Simulation summary

hybrid DFT (HSE06) predicts that monoclinic CuNa2P2O7 in #14 has a highest Cu on-site moment magnitude within atom-centered spheres of 0.77 μB.
hybrid DFT (HSE06) gives La5ScO9 in Cm a mean separation ⟨d⟩ between scandium and its 6 closest neighbors of 2.346 Å and a mean separation ⟨d⟩ between lanthanum and its 6 closest neighbors of 2.485 Å.
DFT (r2SCAN) gives Hf2Pt2GeSn in R3m a minimum optical phonon frequency ω_min at the Γ point (imaginary modes negative) of 75.72 cm-1, a mean high-frequency relative permittivity of 15.23 and a zero-frequency electronic refractive index (directional average) of 3.903.
hybrid DFT (HSE06) gives chalcopyrite copper gallium sulfide in #122 a minimum optical phonon frequency ω_min at the Γ point (imaginary modes negative) of 80.30 cm-1.
HSEsol gives rhombohedral PtNa2I6 in #148 ([11-20] axis strained uniaxially by -1.5%) a theoretical band gap of 1.7 eV.
DFT (r2SCAN) gives cubic Al3Fe2Si in #227 an atomic volume of 13 Å³ per atom.
DFT (r2SCAN) gives orthorhombic Zn2Au3Mg3 in #71 a density of states at the Fermi level with spin-orbit coupling of 0.28 per eV per atom.
DFT (r2SCAN) gives rhombohedral Ti8C5O3 in #166 a Ti 3d electron count per atom (filled states) of 2.6, a barycentre of the filled part of the Ti 3d band referenced to the Fermi energy of -3.70 eV, a C 2p electron count per atom (filled states) of 3.4, a barycentre of the filled part of the C 2p band referenced to the Fermi energy of -3.87 eV, an O 2p electron count per atom (filled states) of 5.0 and a barycentre of the filled part of the O 2p band referenced to the Fermi energy of -6.71 eV.
DFT (r2SCAN) gives orthorhombic Fe6ZrGe6 in #71 a Zr 4d PDOS at E_F (states/eV/Zr atom) of 0.73, a Fe 3d PDOS at E_F (states/eV/Fe atom) of 0.44, a Ge 4s PDOS at E_F (states/eV/Ge atom) of 0.029 and a Ge 4p PDOS at E_F (states/eV/Ge atom) of 0.15.
DFT (r2SCAN) predicts that the (10-10) surface of Zr2Ge in P-62m (12.8 Å film) has an E_vac − E_F of 3.6 eV.
MVS predicts that rhombohedral Al2PSb in #160 (P = 1 GPa) has a theoretical band gap of 0.8 eV.
r²SCAN+rVV10 with HSE06 band edges gives the Pn-3m silver oxide (100)/Fm-3m calcium oxide (100) heterointerface a valence band offset of Ag2O with respect to CaO of 0.601 eV and a conduction band offset of Ag2O with respect to CaO of -3.68 eV.
r²SCAN+rVV10 predicts that triclinic C15H13BrN2 in #2 has an elastic stiffness constant C45 of 1.9 GPa, an elastic stiffness constant C46 of 0.6 GPa and an elastic stiffness constant C56 of 1.1 GPa.
r²SCAN + SOC gives hole-type charge carriers in tetragonal GaRh2Ta2Sb in #122 (remark: The undoped crystal's own electrons and holes change the coefficient by 10 μV/K or more up to 10¹⁹ per cm³ at 900 K, and the second set's often at heavier doping and lower temperature too. Those values, of which some even have their sign reversed, hang on the gap, and on giving electrons and holes the same relaxation time. HSE06 gives these bands a gap of 1.27 eV) a (S²σ/τ)_max at T = 300 K subject to abs(S) ≥ 100 μV/K of 7.3 ×10¹⁰ W/(m K² s).
HSE06 + SOC predicts that Si1−xGex (x = 0.71875)/germanium grown on Si(001) has a conduction band offset of Ge with respect to Si0.28125Ge0.71875 of 0.133 eV, a valence band offset of Si0.28125Ge0.71875 with respect to Ge of -0.309 eV, a theoretical band gap E_g of Si0.28125Ge0.71875 of 0.630 eV and a theoretical band gap E_g of Ge of 0.455 eV.
DFT (r2SCAN) gives orthorhombic Al2ZrY in #47 an atomic volume of 21 Å³ per atom.